Q: What does r²SCAN give for Sn2MgCa3 [Ibam, No. 72] (absolute temperature 300 K)?
A: The 50% thermal conductivity accumulation frequency at 100 nm grain size is 53 cm⁻¹ and the 90% thermal conductivity accumulation frequency at 100 nm grain size is 196 cm⁻¹.

Task: estimate the r²SCAN result for AlNdGe2O7 [P21/c, No. 14] (absolute temperature 600 K).
Answer: 50% thermal conductivity accumulation frequency at 100 nm grain size 66 cm⁻¹ and 90% thermal conductivity accumulation frequency at 100 nm grain size 185 cm⁻¹

Q: What does r²SCAN give for TaRuSb [F-43m] (at 300 K)?
A: The 50% thermal conductivity accumulation frequency at 100 nm grain size is 97 cm⁻¹ and the 90% thermal conductivity accumulation frequency at 100 nm grain size is 167 cm⁻¹.

Q: What does r²SCAN give for Sc5Ge4 [Pnma, No. 62] (absolute temperature 300 K)?
A: The 50% thermal conductivity accumulation frequency at 100 nm grain size is 64 cm⁻¹ and the 90% thermal conductivity accumulation frequency at 100 nm grain size is 150 cm⁻¹.

Q: What does r2SCAN+rVV10 give for AlAgSiSe4 [I-4, No. 82] (absolute temperature 300 K)?
A: The 50% thermal conductivity accumulation frequency at 100 nm grain size is 38 cm⁻¹ and the 90% thermal conductivity accumulation frequency at 100 nm grain size is 123 cm⁻¹.

Task: estimate the r²SCAN result for Ba4ZrO6 [R-3c] (at 600 K).
Answer: 50% thermal conductivity accumulation frequency at 100 nm grain size 56 cm⁻¹ and 90% thermal conductivity accumulation frequency at 100 nm grain size 227 cm⁻¹

Q: What does r2SCAN+rVV10 give for WMoTeSeS2 [P3m1] (at 600 K)?
A: The 50% thermal conductivity accumulation frequency at 100 nm grain size is 98 cm⁻¹ and the 90% thermal conductivity accumulation frequency at 100 nm grain size is 151 cm⁻¹.

Q: What does r²SCAN give for LiBa2B5O10 [P21/m] (at 300 K)?
A: The 50% thermal conductivity accumulation frequency at 100 nm grain size is 65 cm⁻¹ and the 90% thermal conductivity accumulation frequency at 100 nm grain size is 456 cm⁻¹.

Task: estimate the r2SCAN+rVV10 result for MgCaSrAsP [Cmc21, No. 36] (absolute temperature 300 K).
Answer: 50% thermal conductivity accumulation frequency at 100 nm grain size 66 cm⁻¹ and 90% thermal conductivity accumulation frequency at 100 nm grain size 180 cm⁻¹

Task: estimate the r²SCAN result for Ga2In6PtO8 [Fm-3m, No. 225] (absolute temperature 300 K).
Answer: 50% thermal conductivity accumulation frequency at 100 nm grain size 65 cm⁻¹ and 90% thermal conductivity accumulation frequency at 100 nm grain size 142 cm⁻¹

Q: What does r2SCAN+rVV10 give for Ba2TeSe [R-3m] (at 300 K)?
A: The 50% thermal conductivity accumulation frequency at 100 nm grain size is 57 cm⁻¹ and the 90% thermal conductivity accumulation frequency at 100 nm grain size is 93 cm⁻¹.

Task: estimate the r2SCAN+U result for IrMnZnO6 [P-31c, No. 163] (absolute temperature 300 K).
Answer: 50% thermal conductivity accumulation frequency at 100 nm grain size 85 cm⁻¹ and 90% thermal conductivity accumulation frequency at 100 nm grain size 261 cm⁻¹

Task: estimate the r²SCAN result for Ag2BaO4 [I41/a, No. 88] (absolute temperature 600 K).
Answer: 50% thermal conductivity accumulation frequency at 100 nm grain size 59 cm⁻¹ and 90% thermal conductivity accumulation frequency at 100 nm grain size 139 cm⁻¹

Task: estimate the r2SCAN+rVV10 result for ordered Sn0.5Ge0.5Se2 [P-42c, No. 112] (absolute temperature 600 K).
Answer: 50% thermal conductivity accumulation frequency at 100 nm grain size 32 cm⁻¹ and 90% thermal conductivity accumulation frequency at 100 nm grain size 86 cm⁻¹

Task: estimate the r2SCAN+U result for NiSnTeO6 [P-31c] (at 600 K).
Answer: 50% thermal conductivity accumulation frequency at 100 nm grain size 102 cm⁻¹ and 90% thermal conductivity accumulation frequency at 100 nm grain size 236 cm⁻¹

Task: estimate the r²SCAN result for In2GeS4 [Pnma] (at 300 K).
Answer: 50% thermal conductivity accumulation frequency at 100 nm grain size 51 cm⁻¹ and 90% thermal conductivity accumulation frequency at 100 nm grain size 107 cm⁻¹

Task: estimate the r²SCAN result for Cu3Na2Ge4O12 [P-1, No. 2] (absolute temperature 300 K).
Answer: 50% thermal conductivity accumulation frequency at 100 nm grain size 64 cm⁻¹ and 90% thermal conductivity accumulation frequency at 100 nm grain size 229 cm⁻¹

Task: estimate the r2SCAN+U+rVV10 result for W3CsCl9 [P-3, No. 147] (absolute temperature 600 K).
Answer: 50% thermal conductivity accumulation frequency at 100 nm grain size 22 cm⁻¹ and 90% thermal conductivity accumulation frequency at 100 nm grain size 64 cm⁻¹

Task: estimate the r²SCAN result for scheelite-type erbium orthovanadate (absolute temperature 300 K).
Answer: 50% thermal conductivity accumulation frequency at 100 nm grain size 82 cm⁻¹ and 90% thermal conductivity accumulation frequency at 100 nm grain size 297 cm⁻¹

Task: estimate the r2SCAN+U result for NiMgSiO4 [Pnma, No. 62] (absolute temperature 600 K).
Answer: 50% thermal conductivity accumulation frequency at 100 nm grain size 114 cm⁻¹ and 90% thermal conductivity accumulation frequency at 100 nm grain size 299 cm⁻¹

Q: What does r2SCAN+rVV10 give for HgZn2Te3 [Cc] (at 300 K)?
A: The 50% thermal conductivity accumulation frequency at 100 nm grain size is 39 cm⁻¹ and the 90% thermal conductivity accumulation frequency at 100 nm grain size is 86 cm⁻¹.

Task: estimate the r2SCAN+rVV10 result for Sr2CaP4 [Fdd2] (at 300 K).
Answer: 50% thermal conductivity accumulation frequency at 100 nm grain size 53 cm⁻¹ and 90% thermal conductivity accumulation frequency at 100 nm grain size 119 cm⁻¹

Task: estimate the r2SCAN+rVV10 result for Rb3Ce2YTe6 [C2/m] (at 300 K).
Answer: 50% thermal conductivity accumulation frequency at 100 nm grain size 48 cm⁻¹ and 90% thermal conductivity accumulation frequency at 100 nm grain size 85 cm⁻¹

Q: What does r2SCAN+rVV10 give for SnPtSe4 [P2/m, No. 10] (absolute temperature 600 K)?
A: The 50% thermal conductivity accumulation frequency at 100 nm grain size is 65 cm⁻¹ and the 90% thermal conductivity accumulation frequency at 100 nm grain size is 116 cm⁻¹.

Q: What does r2SCAN+rVV10 give for VCuRb2S4 [Fddd, No. 70] (absolute temperature 600 K)?
A: The 50% thermal conductivity accumulation frequency at 100 nm grain size is 44 cm⁻¹ and the 90% thermal conductivity accumulation frequency at 100 nm grain size is 153 cm⁻¹.

Q: What does r²SCAN give for Cr4AlMnS8 [F-43m, No. 216] (absolute temperature 600 K)?
A: The 50% thermal conductivity accumulation frequency at 100 nm grain size is 73 cm⁻¹ and the 90% thermal conductivity accumulation frequency at 100 nm grain size is 197 cm⁻¹.

Q: What does r²SCAN give for delafossite AgYbO2 (absolute temperature 300 K)?
A: The 50% thermal conductivity accumulation frequency at 100 nm grain size is 89 cm⁻¹ and the 90% thermal conductivity accumulation frequency at 100 nm grain size is 186 cm⁻¹.

Task: estimate the r2SCAN+rVV10 result for SrGeSe2 [Pmc21] (at 600 K).
Answer: 50% thermal conductivity accumulation frequency at 100 nm grain size 55 cm⁻¹ and 90% thermal conductivity accumulation frequency at 100 nm grain size 130 cm⁻¹

Task: estimate the r²SCAN result for Cr4SiSe8 [F-43m, No. 216] (absolute temperature 600 K).
Answer: 50% thermal conductivity accumulation frequency at 100 nm grain size 49 cm⁻¹ and 90% thermal conductivity accumulation frequency at 100 nm grain size 93 cm⁻¹

Task: estimate the r²SCAN result for ZnCaGeO4 [Cmcm, No. 63] (absolute temperature 300 K).
Answer: 50% thermal conductivity accumulation frequency at 100 nm grain size 86 cm⁻¹ and 90% thermal conductivity accumulation frequency at 100 nm grain size 217 cm⁻¹

Q: What does r²SCAN give for TaYbSr2O6 [P21/c, No. 14] (absolute temperature 600 K)?
A: The 50% thermal conductivity accumulation frequency at 100 nm grain size is 60 cm⁻¹ and the 90% thermal conductivity accumulation frequency at 100 nm grain size is 227 cm⁻¹.

Task: estimate the r²SCAN result for Li2SeO4 [R-3] (at 300 K).
Answer: 50% thermal conductivity accumulation frequency at 100 nm grain size 54 cm⁻¹ and 90% thermal conductivity accumulation frequency at 100 nm grain size 160 cm⁻¹